Within PET-OMat-S (machine-learned potential), GaVCSi (P3m1) is found to have a unit-cell volume of 60.29 Å³ and a number of atoms in the cell of 4. CaMg4Pd2 (P42/mnm) was studied in r²SCAN, where its unit-cell volume equals 294.3 Å³ and its number of atoms in the cell equals 14. Within optB88-vdW, In2GaAl3As6 (Cm) is found to have a unit-cell volume (24 atoms) of 614.5 Å³. Within r²SCAN, ZrCu (Cm) is found to have a unit-cell volume of 277.8 Å³ and a number of formula units Z of 8. Ba2NiH6 (Cmce) was studied in r²SCAN, where its unit-cell volume equals 492.5 Å³ and its number of atoms in the cell equals 36. Within r²SCAN, Nb2Pd3 (Immm) is found to have a unit-cell volume (10 atoms) of 158.5 Å³. Within GGA-PBEsol, TiTaSi2 (P2/m) is found to have a unit-cell volume of 60.28 Å³ and a number of formula units Z of 1. Zr2Nb3Ru (P63/mmc) was studied in r²SCAN, where its unit-cell volume equals 231.4 Å³ and its number of atoms in the cell equals 12. Within r²SCAN, Ca2Ni3O8 (C2/m) is found to have a unit-cell volume (26 atoms) of 289.3 Å³. Within r2SCAN+rVV10, WTe2 (tungsten ditelluride) (C2/m) is found to have a unit-cell volume of 316.7 Å³ and a number of atoms in the cell of 12. MnP-type iridium monosilicide (Pnma) was studied in optB88-vdW, where its unit-cell volume (8 atoms) equals 117.3 Å³. Within HSE, Mg10Ni3O16 (Cm) is found to have a unit-cell volume of 570.7 Å³ and a number of atoms in the cell of 58.